{"formula": "FeTi3V2P6O24", "sg": "R3, #146", "xc": "r²SCAN+U", "distance to the next valence band of its spin [eV]": 2.57, "distance to the valence top of the other spin [eV]": 0.36}
{"formula": "K4EuGe2Se6", "sg": "C2", "xc": "r²SCAN+rVV10", "distance to the next valence band of its spin [eV]": 0.00, "distance to the valence top of the other spin [eV]": 2.07}
{"formula": "UPbNa2S4", "sg": "P2/m, #10", "xc": "DFT-r2SCAN", "distance to the next valence band of its spin [eV]": 0.32}
{"formula": "CdTcO4", "sg": "C2/c", "xc": "DFT-r2SCAN", "distance to the next valence band of its spin [eV]": 2.44}